Computed values

LaPtSi2 in R-3m was studied in PBEsol, where its lowest optical phonon at the zone centre (negative if imaginary) equals 111.2 cm⁻¹, its resistivity from phonons at 300 K (in the basal plane) equals 21.44 μΩ cm, its resistivity from phonons at 300 K (along c) equals 23.77 μΩ cm, its electron-phonon coupling constant λ equals 0.358 and its electrons' mean free path at 300 K equals 8.258 nm.
Within r2SCAN+U+rVV10, NH4NiPO4·H2O in Pmn21 is found to have an electron mass within layers of 43 m_e, an electron density of states mass of 21 m_e, an effective density of conduction states at 300 K of 2.4e+21 per cm³, a distance to the next conduction band of its spin of 0.00 eV, a hole mass of 16 m_e and a hole mass within layers of 11 m_e.
Within r2SCAN, BaSrRh2In4 in Amm2 is found to have an electrons per atom (filled shells, In 5p) of 2.2 and a band centre from the Fermi level (filled shells, In 5p) of -2.48 eV.
Ni<sub>5</sub>Ga<sub>6</sub> in Immm was studied in r2SCAN, where its shear modulus equals 61.5 GPa, its Young's modulus equals 163 GPa, its Poisson ratio equals 0.33, its density equals 8.51 g/cm³, its hydrostatic bulk modulus equals 158 GPa and its universal anisotropy index equals 1.1.
wurtz-stannite Ag<sub>2</sub>CdSnS<sub>4</sub> was studied in r2SCAN + spin-orbit coupling (remark: The undoped crystal's own electrons and holes change the coefficient by 10 μV/K or more up to 10¹⁹ per cm³ at 900 K, and the second set's often at heavier doping and lower temperature too. Those values hang on the gap, and on giving electrons and holes the same relaxation time. r2SCAN usually makes a gap too narrow. HSE06 gives these bands a gap of 1.41 eV), where its undoped Seebeck coefficient (600 K) equals -472 μV/K and its undoped Seebeck coefficient (900 K) equals -328 μV/K.
CuMnSnSe4 in Imma was studied in r2SCAN, where its electrons per atom (filled shells, Sn 5p) equals 2.0, its electrons per atom (filled shells, Se 4p) equals 4.7 and its band centre from the Fermi level (filled shells, Se 4p) equals -3.25 eV.
Ir<sub>2</sub>CrGa in I4/mmm was studied in r2SCAN, where its bulk modulus equals 253 GPa.
Within r2SCAN, ScHf<sub>2</sub>Zr in Imm2 is found to have a wavelength (dip in reflectance) of 740 nm and a reflectance (dip in reflectance) of 52 %.
The B–Bi complex (BSi–BiSi) in diamond cubic elemental silicon was studied in r2SCAN, where its binding energy (positive if they attract) (B_Si(-1) + Bi_Si(+1) → B_Si–Bi_Si(0)) equals 0.60 eV.
Within r2SCAN + spin-orbit coupling, holes in AuSn<sub>2</sub>As<sub>3</sub> in Cc (remark: The undoped crystal's own electrons and holes change the coefficient by 10 μV/K or more up to 10²⁰ per cm³ at 300 K, up to 10²⁰ at 600 K and up to 10²¹ at 900 K, and the second set's often at heavier doping and lower temperature too. Those values, of which some even have their sign reversed, hang on the overlap, and on giving electrons and holes the same relaxation time. r2SCAN can close a real gap. HSE06 gives these bands no gap) is found to have a highest power factor over relaxation time (300 K) of 4.8 ×10¹⁰ W/(m K² s), a highest power factor over relaxation time (600 K) of 15 ×10¹⁰ W/(m K² s) and a highest power factor over relaxation time (900 K) of 20 ×10¹⁰ W/(m K² s).
Within r2SCAN+rVV10, C8H10BrN3O2 in Cc is found to have an energy above hull of 182 meV/atom, a cohesive energy of 4.74 eV/atom and a density of 1.88 g/cm³.
Ti<sub>5</sub>NbFe<sub>6</sub> in Immm was studied in r2SCAN, where its electrons per atom (filled shells, Ti 3d) equals 2.9, its band centre from the Fermi level (filled shells, Ti 3d) equals -1.96 eV, its electrons per atom (filled shells, Nb 4d) equals 4.4, its band centre from the Fermi level (filled shells, Nb 4d) equals -2.71 eV, its electrons per atom (filled shells, Fe 3d) equals 6.9 and its band centre from the Fermi level (filled shells, Fe 3d) equals -2.11 eV.
Within vdW-DF-C09, Li<sub>8</sub>Ge in I4/mmm is found to have a volume of 17.7 Å³ per atom.
Within r2SCAN, LaMgPt<sub>4</sub>Ga<sub>2</sub> in R-3m is found to have an interband ε2 (0.5 eV) of 54, an interband ε2 (0.75 eV) of 65, an interband ε2 (1 eV) of 57, an interband ε2 (1.25 eV) of 32, an interband ε2 (1.5 eV) of 28 and an interband ε2 (2 eV) of 17.
Nd<sub>3</sub>FeO<sub>6</sub> in Cmc2<sub>1</sub> was studied in r2SCAN+U, where its site moments without 4f moments (Fe) equals 3.74 μB.
O on Bi's site in Ba2ZnBi2 in Ibam (in the growth that favours it most) was studied in r2SCAN+rVV10 with HSE06 band edges, where its formation energy with Fermi level at valence band top (charge +1) equals 1.97 eV, its formation energy with Fermi level at valence band top (charge 0) equals 2.33 eV and its formation energy with Fermi level at valence band top (charge -1) equals 2.40 eV.
Within r2SCAN, GdBi<sub>2</sub>O<sub>4</sub>Br in P4/mmm is found to have a bulk over shear modulus of 1.83, a longitudinal sound speed of 3.86 km/s, a transverse sound speed of 2.17 km/s, a mean sound speed of 2.42 km/s, a Debye temperature of 276 K and a minimum lattice thermal conductivity of 0.67 W/(m K).
ThFeAl4 in Pmma was studied in r2SCAN, where its mean energy of a set of vacancies equals 1.50 eV.
tetragonal tin dioxide (110) covered by tetragonal zinc fluoride (110) was studied in r2SCAN+rVV10, where its work of separation equals 2.17 J/m², its shortest distance across equals 1.94 Å and its interface dipole equals -0.0470 eV.
Holes in Ag2GeTe2S in Cmc21 was studied in r2SCAN + spin-orbit coupling (remark: The undoped crystal's own electrons and holes change the coefficient by 10 μV/K or more up to 10¹⁸ per cm³ at 300 K, up to 10¹⁹ at 600 K and up to 10²⁰ at 900 K, and the second set's often at heavier doping and lower temperature too. Those values, of which some even have their sign reversed, hang on the gap, and on giving electrons and holes the same relaxation time. r2SCAN usually makes a gap too narrow. HSE06 gives these bands a gap of 0.62 eV), where its highest power factor over relaxation time (300 K) equals 6.7 ×10¹⁰ W/(m K² s), its highest power factor over relaxation time (600 K) equals 20 ×10¹⁰ W/(m K² s) and its highest power factor over relaxation time (900 K) equals 31 ×10¹⁰ W/(m K² s).
MgBi<sub>2</sub>Te<sub>4</sub> in R-3m (shear strain of +3.6% between the [0001] and [1-100] directions) was studied in GFN1-xTB (tight binding), where its lowest optical phonon at the zone centre (negative if imaginary) equals 24.11 cm⁻¹.
Ta<sub>2</sub>WReP<sub>4</sub> in P-6m2 was studied in PBEsol, where its volume equals 14.7 Å³ per atom.
Within r2SCAN with HSE06 band edges, a Si atom occupying an Al lattice site (SiAl) in β-barium aluminum pentafluoride (Wyck. 4e, frac. coords [0.42, 0.61, 0.65]) is found to have a transition level above valence band (+1/-1) of 7.67 eV and a transition level below conduction band (+1/-1) of 2.00 eV.
CrTa8Nb7S8 in P4mm (double counting: fixed, bands: pbesol, kelvin: 600) was studied in PBEsol+DMFT at 600 K with a fixed double counting, where its magnetic ions' share of the states at the poorer edge of the gap by DMFT, taken as 0 if there is no gap or a wide band sets it equals 0.00 %.
orthorhombic zirconium monosilicide (111) covered by β′-TaRu(110) was studied in r2SCAN+rVV10, where its work of separation equals 3.92 J/m², its shortest distance across equals 2.55 Å and its contact potential equals 0.46 eV.
Sc<sub>3</sub>ZnO in P6<sub>3</sub>/m was studied in r2SCAN, where its absorption of a small sphere in water (400 to 700 nm) equals 20 μm²/μm³ and its absorption of a small sphere in water (700 to 1350 nm) equals 7.0 μm²/μm³.
MnAlCr<sub>4</sub>S<sub>8</sub> in F-43m was studied in r2SCAN + spin-orbit coupling, where its orbital moments (spins along a, Mn) equals 0.005 μB and its orbital moments (spins along a, Cr) equals -0.019 μB.
Within r2SCAN, Zr<sub>4</sub>MoZn<sub>3</sub> in Im-3m is found to have a computed band gap of 0.00 eV.
dinickel silicide in Pnma (T/K = 300) was studied in r2SCAN, where its cubic forces at classical thermal displacements percent of harmonic equals 18, its four phonon percent of heat carrying phonons scattering equals 7 and its tunnelling percent of conductivity equals 8.
Within Boltzmann equation in r2SCAN+U, BaNi<sub>2</sub>(AsO<sub>4</sub>)<sub>2</sub> in R-3 (remark: without scattering by spins) is found to have a ratio of the best direction's lattice thermal conductivity to the worst's at 300 K by the Boltzmann equation in r2SCAN+U of 2.51, a lattice thermal conductivity in its worst direction at 300 K by the Boltzmann equation in r2SCAN+U of 1.85 W/(m K) and a mean lattice thermal conductivity in r2SCAN+U at 300 K of 3.70 W/(m K).
Within r2SCAN, CaCu<sub>2</sub>In<sub>2</sub> in C2/m is found to have a resistivity times mean free path along worst axis of 13.8 ×10⁻¹⁶ Ω m².
TlCuPtCl<sub>6</sub> in P312 was studied in r2SCAN + spin-orbit coupling, where its valence spin splitting equals 2 meV and its conduction spin splitting equals 8 meV.